* ZrCuGe$_{2}$ (P4/nmm): rev-vdW-DF2 unit-cell volume 135.5 Å³, number of atoms in the cell 8
* VWSi$_{2}$C$_{4}$ (P3m1): GGA-PBEsol volume of the unit cell (8 atoms) 88.37 Å³